{"compound": "CuAsS", "space_group": "Pnma, #62", "system": "temperature: 300", "method": "Boltzmann equation in PET-MAD, on a structure that the potential relaxed and DFT didn't", "proportion of lattice thermal conductivity due to interband phonon tunnelling at 300 K (Boltzmann transport, machine-learned interatomic potential) [%]": 1.61, "fractional four-phonon scattering rate Γ_4/Γ_tot of heat-carrying phonons at 300 K from the Boltzmann transport equation (BTE) using an ML interatomic potential [%]": 14.8, "κ-weighted median phonon MFP (MLIP, BTE, 300 K) [nm]": 109.8, "lattice thermal conductivity along the a axis at 300 K from the Boltzmann transport equation with a machine learning interatomic potential [W/(m K)]": 6.00, "bb component of the lattice thermal conductivity tensor at 300 K (BTE with MLIP force constants) [W/(m K)]": 9.22, "lattice contribution to the c-axis thermal conductivity at 300 K from Boltzmann transport theory with a machine learning potential (MLP) [W/(m K)]": 7.16}
{"compound": "PdMn₄Hf₅", "space_group": "P4/mmm, #123", "method": "r2SCAN", "calculated band-gap energy [eV]": 0.00}
{"compound": "Sn₃CoHf₅", "space_group": "P6₃/mcm, #193", "method": "r2SCAN", "on-site magnetic moment m_Co [μB]": 1.35}
{"compound": "Ba5As2OS", "space_group": "Cmc21", "system": "electrons", "method": "r2SCAN + spin-orbit coupling", "remark": "The undoped crystal's own electrons and holes change the coefficient by 10 μV/K or more up to 10¹⁸ per cm³ at 900 K, and the second set's often at heavier doping and lower temperature too. Those values hang on the gap, and on giving electrons and holes the same relaxation time. r2SCAN usually makes a gap too narrow. HSE06 gives these bands a gap of 1.12 eV", "S at carrier concentration 1e+18 cm⁻³ and T = 900 K [μV/K]": -453, "S at carrier concentration 1e+19 cm⁻³ and T = 900 K [μV/K]": -360, "S at carrier concentration 1e+20 cm⁻³ and T = 900 K [μV/K]": -174}
{"compound": "TiRbF₄", "space_group": "Cmcm, #63", "method": "r2SCAN+U", "average QTAIM charge of Rb [e]": 0.92, "average QTAIM charge of Ti [e]": 2.22, "average QTAIM charge of F [e]": -0.79}
{"compound": "I222 Ag2BaSnSe4(001) on Aea2 Si2CN4(100)", "method": "r2SCAN+rVV10", "work of separation [J m⁻²]": 0.54, "closest atomic contact across the interface [angstrom]": 2.18, "dipole potential step across the interface [eV]": -0.33}
{"compound": "Mg2CoH5", "space_group": "P4/nmm", "system": "holes", "method": "HSE06 + spin-orbit coupling", "S at carrier concentration 1e+18 cm⁻³ and T = 600 K [μV/K]": 668, "S at carrier concentration 1e+19 cm⁻³ and T = 600 K [μV/K]": 470, "S at carrier concentration 1e+20 cm⁻³ and T = 600 K [μV/K]": 274, "S at carrier concentration 1e+21 cm⁻³ and T = 600 K [μV/K]": 102}
{"compound": "Tl(OH)F₂·H₂O", "space_group": "Cm, #8", "method": "r2SCAN+rVV10", "crystallographic density D_x [g cm⁻³]": 6.20, "energy above the lowest-energy combination of other phases [meV atom⁻¹]": 11, "E_coh [eV/atom]": 3.49}
{"compound": "Y5Rh4Sn", "space_group": "P4/mmm", "method": "r2SCAN", "calculated E_g (with SOC) [eV]": 0.00}
{"compound": "Li3TeS3Br", "space_group": "R3m", "method": "r2SCAN", "number of electrons in occupied 5s states per Te atom": 1.8, "DOS-weighted average of E − E_VBM over occupied Te 5s states [eV]": -11.49, "number of electrons in occupied 5p states per Te atom": 3.2, "number of electrons in occupied 3p states per S atom": 4.9, "DOS-weighted average of E − E_VBM over occupied S 3p states [eV]": -1.67, "number of electrons in occupied 4p states per Br atom": 5.7}
{"compound": "GaAgTeSe", "space_group": "Cc, #9", "system": "electron carriers", "method": "HSE06 + spin-orbit coupling", "S at carrier concentration 1e+18 cm⁻³ and T = 300 K [μV/K]": -217, "S at carrier concentration 1e+19 cm⁻³ and T = 300 K [μV/K]": -73, "S at carrier concentration 1e+20 cm⁻³ and T = 300 K [μV/K]": -21}
{"compound": "RbC₂N₃", "space_group": "P2₁/c, #14", "method": "r2SCAN", "average QTAIM atomic volume of Rb [Å³]": 27.3, "average QTAIM atomic volume of C [Å³]": 6.4, "average QTAIM atomic volume of N [Å³]": 18.8}
{"compound": "ordered Hg₀.₄Zn₀.₆Se₀.₈Te₀.₂(010) slab", "space_group": "Imm2, #44", "system": "thickness t = 6.3 Å", "method": "GAM", "calculated min. direct gap [eV]": 0.614}
{"compound": "Ca5Mo2N7", "space_group": "P-1", "method": "r2SCAN", "volume per atom [A^3/atom]": 15.7}
{"compound": "Co2ZrGe2", "space_group": "I4/mmm", "method": "PET-OMat-S (machine-learned potential)", "lowest zone-centre optic mode frequency (negative when imaginary) [cm^-1]": 125.9}
{"compound": "MnCuRbS₃", "space_group": "P2₁/m, #11", "method": "r2SCAN", "μ_0M [T]": 0.27, "spin polarisation P(E_F) [%]": 76}
{"compound": "Sn₄NiSr", "space_group": "Cmcm, #63", "method": "r2SCAN", "intensity reflection coefficient at 450 nm [%]": 64, "intensity reflection coefficient at 550 nm [%]": 65, "intensity reflection coefficient at 633 nm [%]": 69, "intensity reflection coefficient at 650 nm [%]": 70}
{"compound": "Hf3Ni4Bi4", "space_group": "I-42m", "method": "HSE06", "calculated band-gap energy [eV]": 0.56}
{"compound": "Cr₂Tl₃O₈", "space_group": "R-3m, #166", "method": "r2SCAN+rVV10", "volume per atom [A^3/atom]": 15.3}
{"compound": "InVF6", "space_group": "P-31c", "method": "r2SCAN+U", "spin splitting between the valence band edges [eV]": 3.35, "opposite-spin conduction band edge above the CBM [eV]": 1.22}
{"compound": "Chevrel phase Mo₆CdSe₈", "method": "r2SCAN", "crystallographic density D_x [g cm⁻³]": 6.95}
{"compound": "MoSeS", "space_group": "P-6m2", "system": "at 600 K", "method": "r2SCAN+rVV10", "phonon frequency below which 50% of the heat is carried [cm^-1]": 90, "phonon frequency below which 90% of the heat is carried [cm^-1]": 153}
{"compound": "NiErB₄", "space_group": "I4/mmm, #139", "method": "r2SCAN", "distance between nearest boron atoms [angstrom]": 1.67, "d_NN(Ni–B) [angstrom]": 2.06, "d_NN(Er–B) [angstrom]": 2.74}
{"compound": "DyNa₃Cl₆", "space_group": "P2₁/c, #14", "method": "r2SCAN+rVV10", "hole effective mass at 4° from the normal to the ab plane [mₑ]": 1.7, "m* of holes at 4° from the a-axis [mₑ]": 7.7, "hole effective mass along the b axis [mₑ]": 9.7}